Simulation summary

HSE06, on r2SCAN's cells run on Rb2AgBrF8 [Immm] finished: HSE06 bandgap pressure coefficient dE_g/dP = -7.7 meV per GPa, volume deformation potential aV of the HSE06 bandgap = 0.19 eV
HSE06, on r2SCAN+rVV10's cells run on cubic Cs3PtI (cesium platinum iodide) [#221] finished: HSE06 bandgap pressure coefficient dE_g/dP = -415.5 meV per GPa
HSE06, on r2SCAN's cells run on tetragonal silver tetrafluoroaurate (AgAuF4) [#140] finished: HSE06 bandgap pressure coefficient dE_g/dP = -99.7 meV per GPa
HSE06, on r2SCAN's cells run on hexagonal Cs3SeS2 [#189] finished: HSE06 bandgap pressure coefficient dE_g/dP = -129.9 meV per GPa